Simulation summary

## SiSe₂ (silicon diselenide) in P2₁/c, As(Si), at (0.36, 0.2, 0.36) on a 4e lattice site
r2SCAN+rVV10 with HSE06 band edges results
unpaired electron count at charge +1: 0.00
unpaired electron count at charge 0: 1
unpaired electron count at charge -1: 0.00

## TiFeRhAl in F4̄3m, Si(Al)
r2SCAN with HSE06 band edges results
transition level ε(+/0) measured from the VBM: 1.29 eV
transition level ε(+/0) measured down from the CBM: 0.00 eV